PaRuB4 (space group Cmmm)
functional: r2SCAN
reflectance (450 nm): 45 %
reflectance (550 nm): 45 %
reflectance (633 nm): 46 %
reflectance (650 nm): 46 %